r2SCAN+rVV10 with HSE06 band edges run on Sr4SeS3 (space group C2/m), La on Sr's site, site 4i at 0.13 0 0.38, in the growth that favours it most finished: midgap formation energy = -0.90 eV
r2SCAN+rVV10 run on Ga3Bi5 (space group P3m1) finished: calculated energy gap = 0.00 eV
r2SCAN+rVV10 run on DyI2Cl (space group C2/m) finished: density of states effective mass of holes = 1.2 m0, VB effective density of states at room temperature = 3.5e+19 cm⁻³, energy separation ΔE to the next valence band = 0.37 eV
r2SCAN run on SrCa3Pt (space group Cmmm) finished: shear modulus G = 12 GPa, elastic modulus = 30 GPa
r2SCAN+rVV10 run on Sr2AsI (space group R-3m) finished: average QTAIM atomic volume of Sr = 21.1 Å3, average QTAIM atomic volume of As = 46.6 Å3, average QTAIM atomic volume of I = 52.9 Å3
r2SCAN+rVV10 run on CuSe3I (space group R-3m) finished: number of electrons in occupied 3d states per Cu atom = 9.8, DOS-weighted average of E − E_VBM over occupied Cu 3d states = -1.46 eV, number of electrons in occupied 4p states per Se atom = 4.1, DOS-weighted average of E − E_VBM over occupied Se 4p states = -3.54 eV, number of electrons in occupied 5p states per I atom = 5.4, DOS-weighted average of E − E_VBM over occupied I 5p states = -2.29 eV
r2SCAN run on Sr2Ca2Bi2O (space group I4/mmm), (001) face finished: surface energy γ = 0.37 J m⁻²
r2SCAN run on Zr2Au (space group I4/mmm) finished: incompressibility = 128 GPa
r2SCAN run on BaSrSi4 (space group Pnma) finished: pressure derivative of the band gap = -102 meV/GPa, calculated V(dE_g/dV) = 2.97 eV, calculated aV (lowest direct gap) = 1.75 eV, bulk modulus = 29.0 GPa
HSE06 run on Sr3WO6 (space group R-3), point defect W_Sr finished: (3+/4+) charge transition level above the VBM = 2.71 eV, (3+/4+) charge transition level below the CBM = 2.02 eV, (2+/3+) charge transition level above the VBM = 4.31 eV, (2+/3+) charge transition level below the CBM = 0.43 eV
AFQMC on cohesion (against r2SCAN) run on CuIn3P2S2 (space group P-4m2) finished: AFQMC correction to E_coh = 0.08 eV atom⁻¹
r2SCAN with spin–orbit coupling run on Fe5Zn2Al (space group I4/mmm) finished: spin magnetization μ₀M = 1.48 T
r2SCAN run on ZrCuAl (space group P-62m) finished: unsigned quadrupole coupling constant (QCC) of Al = 3.32 MHz, frequency of the uppermost Al NQR line = 0.973 MHz
r2SCAN run on Ca2Mn2Ge2N (space group C2/m) finished: number of electrons in occupied 3d states per Mn atom = 5.6, barycentre of the filled part of the Mn 3d band referenced to the Fermi energy = -2.77 eV, number of electrons in occupied 4s states per Ge atom = 1.5, barycentre of the filled part of the Ge 4s band referenced to the Fermi energy = -8.67 eV, number of electrons in occupied 4p states per Ge atom = 3.6, barycentre of the filled part of the Ge 4p band referenced to the Fermi energy = -2.45 eV
r2SCAN+U run on ZnVSiO5 (space group P-1) finished: single-axis rms displacement u_rms (Zn, 0 K) = 0.046 angstrom, single-axis rms displacement u_rms (V, 0 K) = 0.038 angstrom, single-axis rms displacement u_rms (Si, 0 K) = 0.040 angstrom, single-axis rms displacement u_rms (O, 0 K) = 0.055 angstrom
MS1 run on PrMn2SiGe (space group Cmcm) (remark: doubtful) finished: DOS within ~0.4 eV of EF = 0.757 states/eV per atom, spin polarisation in the vicinity of the Fermi level = 0.82 %, max. atomic spin moment ms = 2.132 Bohr magnetons
r2SCAN run on V6MoFe (space group Cmmm) finished: real part ε1 of the complex permittivity for 633 nm light = -4.2, imaginary permittivity ε″ at 633 nm = 28
r2SCAN with spin–orbit coupling run on Ta2NbCo9 (space group R-3m) finished: orbital magnetic moment of niobium with spins along c = -0.008 Bohr magnetons
r2SCAN+rVV10 run on L12 VRh3(100)/hexagonal GaN(11-20) interface finished: shortest interatomic distance across the interface = 1.87 angstrom, interfacial dipole shift = 0.529 eV
r2SCAN+U run on BaLa3Cr3TiO12 (space group Pmmm) finished: D_calc = 6.61 g/cm^3
HSE06 run on BaCu2Te2 (space group Fddd) finished: calculated lowest direct bandgap = 1.39 eV, calculated electronic band gap Eg with SOC included = 1.25 eV, calculated min. direct gap (incl. SOC) = 1.25 eV
HSE06 run on anatase TiO2 (space group I4_1/amd), N_O–N_O complex (remark: a level of N_O–N_O may be missing) finished: binding energy of the complex for (N_O-N_O)^•••• formed from N_O′ + N_O^••••• (energy released on pairing) = 4.12 eV, binding energy of the complex for (N_O-N_O)′′ formed from N_O′ + N_O′ (energy released on pairing) = -0.07 eV
r2SCAN run on HfRuSi (space group P-62m) finished: number of electrons in occupied 5d states per Hf atom = 3.1, barycentre of the filled part of the Hf 5d band referenced to the Fermi energy = -3.09 eV, number of electrons in occupied 4d states per Ru atom = 7.4, barycentre of the filled part of the Ru 4d band referenced to the Fermi energy = -2.89 eV, number of electrons in occupied 3p states per Si atom = 2.9, barycentre of the filled part of the Si 3p band referenced to the Fermi energy = -3.94 eV
r2SCAN run on LaYO2(O2) (space group Cm) finished: elastic tensor component C46 = 13.0 GPa